When Rh7Ni (No. 225) is calculated with r2SCAN, the ωp is 8.16 eV, the root-mean-square Fermi velocity is 5.64 ×10⁵ m/s, the ρ0 × λ is 4.35 ×10⁻¹⁶ Ω m² and the current spin polarization is -7 %.
When a nearest-neighbor O(i)–H(i) pair in baddeleyite (ZrO2) is calculated with HSE06, the (1-/1+) transition level above the valence band is 2.07 eV, the (1-/1+) transition level below the conduction band is 3.14 eV, the (3-/1-) transition level above the valence band is 4.59 eV and the (3-/1-) transition level below the conduction band is 0.62 eV.
We ran r2SCAN on Fe5Co3 (P4/mmm) and found that its ε″ (interband, 0.5 eV) is 22, its ε″ (interband, 0.75 eV) is 15, its ε″ (interband, 1 eV) is 19, its ε″ (interband, 1.25 eV) is 21, its ε″ (interband, 1.5 eV) is 20 and its ε″ (interband, 2 eV) is 17.
When Sn2InY2 (No. 127) is calculated with r2SCAN, the shortest Sn–Sn distance is 2.86 Å, the dNN(In–Sn) is 3.07 Å and the dNN(Y–Sn) is 3.08 Å.
We ran CCSD(T) embedded in RPA+ on migration of the B interstitial in SnO2 (rutile, charge state +3) (remark: this method missed its lab check) and found that its diffusion barrier along [0 0 1] is 1.03 eV.
When Si0.94B0.06O0.25N1.15 glass is calculated with r2SCAN (remark: a learned potential made the glass), the dielectric constant κ (static) is 7.640.
We ran r2SCAN+rVV10 with HSE06 band edges on P-3m1 La2O2Se(0001) on F-43m GaAs(111)A, fit 2 and found that its band offset VBM(La2O2Se) − VBM(GaAs) is -1.84 eV and its band offset CBM(La2O2Se) − CBM(GaAs) is 0.116 eV.
When a N(S) center in Cu3AsS4 (No. 31) (under growth conditions most conducive to the defect, on the 2a site at (0, 0.16, 0.37)) is calculated with r2SCAN with HSE06 band edges (remark: further charges may be stable), the defect formation energy at the valence band maximum (q = -1) is 3.46 eV.
When copper indium diselenide (110) with an orthorhombic perovskite barium titanate (010) overlayer is calculated with r2SCAN+rVV10, the ideal work of separation (W_sep) is 1.05 J m⁻², the closest atomic contact across the interface is 2.25 Å and the interface dipole barrier is -1.31 eV.
We ran LDA on chloromagnesite (MgCl2) and found that its lowest zone-center optical phonon frequency (negative if imaginary) is 164.3 cm⁻¹.
We ran r2SCAN+rVV10 on WCu3Se5 (No. 8) and found that its atomic volume is 20.4 Å³/atom.
We ran r2SCAN+rVV10 on Cr2S2ICl (Pmm2) and found that its dNN(Cr–Cl) is 2.39 Å, its dNN(Cr–S) is 2.40 Å and its dNN(Cr–I) is 2.68 Å.
When HgCrPuO6 (C2/c) is calculated with r2SCAN+U, the mean net atomic charge of Hg from Bader analysis is 1.18 e, the mean net atomic charge of Cr from Bader analysis is 1.91 e, the mean net atomic charge of Pu from Bader analysis is 2.73 e and the mean net atomic charge of O from Bader analysis is -0.97 e.
We ran r2SCAN+rVV10 on SbInPAs (No. 160) (under an applied pressure of 1 GPa) and found that its D(E) averaged from about 0.2 eV below to about 0.2 eV above EF is 0.159 states/eV per atom and its Fermi velocity averaged over the Fermi surface is 4.737 10⁵ m/s.
When Ga2InNi3 (No. 191) is calculated with r2SCAN, the net spin moment is 0.00 μ_B/atom.
We ran r2SCAN+U on UIn2Br6 (No. 14) and found that its U magnetic moment is 1.97 μB.
We ran HSE06+BSE on beta-KrF2 (No. 136) (under an applied pressure of 1 GPa) and found that its exciton binding energy (lowest direct state) is 4.108 eV.
We ran r2SCAN+rVV10 on Pm-3m PrMg(110) on Ia-3 Dy2O3(110) and found that its closest atomic contact across the interface is 2.33 Å and its interface dipole barrier is 1.95 eV.
When TiFe7 (Im-3m) is calculated with r2SCAN, the net spin moment is 1.93 μ_B/atom.
When the tungsten(110)/ML hafnium diselenide contact is calculated with r2SCAN+rVV10, the work of adhesion W_adh for rigid separation is 1.337 J m⁻², the vertical distance between the monolayer and the surface is 2.427 Å, the contact work function is 4.984 eV and the sheet-induced vacuum level shift is -0.184 eV.
We ran r2SCAN + SOC on hole carriers in MgBi2F12 (No. 2) (remark: The holes are so heavy that they may hop rather than move in bands, which the calculation assumes) and found that its Seebeck coefficient S at T = 300 K and doping concentration 1e+18 cm⁻³ is 769 μV K⁻¹, its Seebeck coefficient S at T = 300 K and doping concentration 1e+19 cm⁻³ is 570 μV K⁻¹, its Seebeck coefficient S at T = 300 K and doping concentration 1e+20 cm⁻³ is 373 μV K⁻¹ and its Seebeck coefficient S at T = 300 K and doping concentration 1e+21 cm⁻³ is 182 μV K⁻¹.
We ran MACE-MPA-0 (machine-learned potential) on CuCoLaCa (No. 38) (remark: without LO-TO splitting) and found that its maximum zone-center phonon frequency (no LO-TO splitting) is 179 cm⁻¹.
We ran HSE06+BSE on CF5NS2 (No. 2) ((100) in-plane biaxial strain of +2%) and found that its exciton binding energy (lowest direct state) is 3.693 eV.
We ran vdW-DF3-opt1 on InGa2AlAs4 (P-42m) and found that its atomic volume is 24.3 Å³/atom.
When As2OSeS (No. 1) is calculated with HSE06 (remark: doubtful: the cells may differ in a second way, such as a distortion that only some of them made, so their differences needn't come from the stated change), the calculated energy band gap is 2.46 eV.
When ZrTe3 (No. 11) is calculated with r2SCAN + SOC (remark: The undoped crystal's own electrons and holes change the coefficient by 10 μV/K or more up to 10²¹ per cm³ at 300 K, up to 10²¹ at 600 K and up to 10²¹ at 900 K, and the second set's often at heavier doping and lower temperature too. Those values, of which some even have their sign reversed, hang on the overlap, and on giving electrons and holes the same relaxation time. r2SCAN can close a real gap. HSE06 gives these bands no gap), the electrical conductivity per relaxation time σ/τ of the undoped material in its most conductive direction at 300 K is 550 ×10¹⁸ per Ω m s, the electrical conductivity per relaxation time σ/τ of the undoped material in its most conductive direction at 600 K is 550 ×10¹⁸ per Ω m s, the electrical conductivity per relaxation time σ/τ of the undoped material in its most conductive direction at 900 K is 550 ×10¹⁸ per Ω m s, the undoped electrical conductivity over relaxation time along the second principal axis at 300 K is 92 ×10¹⁸ per Ω m s, the undoped electrical conductivity over relaxation time along the second principal axis at 600 K is 93 ×10¹⁸ per Ω m s and the undoped electrical conductivity over relaxation time along the second principal axis at 900 K is 95 ×10¹⁸ per Ω m s.
When KTl (P63/mmc) is calculated with r2SCAN, the reflection dip wavelength λ_dip is 460 nm and the reflectance at the dip is 41 %.
When YPt5Si2 (Immm) is calculated with r2SCAN, the worst-axis ρ0λ is 25.7 ×10⁻¹⁶ Ω m².
When Pt2PdMgO6 (No. 65) is calculated with r2SCAN + SOC (remark: The undoped crystal's own electrons and holes change the coefficient by 10 μV/K or more up to 10¹⁹ per cm³ at 900 K, and the second set's often at heavier doping and lower temperature too. Those values hang on the gap, and on giving electrons and holes the same relaxation time. r2SCAN usually makes a gap too narrow. HSE06 gives these bands a gap of 2.18 eV), the relaxation-time-normalized electrical conductivity of the undoped crystal at 600 K is 0.0011 ×10¹⁸ per Ω m s and the relaxation-time-normalized electrical conductivity of the undoped crystal at 900 K is 0.044 ×10¹⁸ per Ω m s.
When interstitial H in CuMg2GaS4 (I-42m) is calculated with r2SCAN with HSE06 band edges, the zero-phonon line for hole capture in charge state 0 is 1.55 eV and the relaxation energy for hole capture in charge state 0 is 1.10 eV.
We ran HSE06 on migration of the In interstitial in BeO (No. 186) (wurtzite, charge state +1) and found that its E_mig for 3D diffusion is 2.30 eV.
We ran r2SCAN shifted to the HSE06 gap on GdLaLi2F8 (No. 82) and found that its photon energy hν at the 1 per micron onset of direct absorption is 9.89 eV, its calculated energy difference ΔE (absorption onset minus band gap) is 0.01 eV, its photon energy hν at the 10 per micron onset of direct absorption is 10.59 eV, its direct contribution to the absorption coefficient at 589 nm is 0.00 per μm and its η_max of an ideal 0.5 μm thick solar cell (direct transitions only) is 0.0 %.